Calculated properties

At the hybrid DFT (HSE06) level, Fe1 Np1 O6 Zn2 [P-1, #2] shows a theoretical bandgap energy of 1.84 eV.
At the BLYP level, cobalt monoboride [Pnma, #62] (-1.5% biaxial strain parallel to (010)) shows a theoretical bandgap energy of 0.00 eV. When unstrained CoB (Pnma) is measured, the band gap is 0 eV (a metal, no gap).